First-principles data

| crystal | symmetry | functional | enthalpy of formation [eV/atom] |
|---|---|---|---|
| AgCuGa2Te2Se2 | C2 | r²SCAN+rVV10 | -0.4 |
| Cs4AuCl3 | Pm-3m | DFT (r2SCAN) | -1.8 |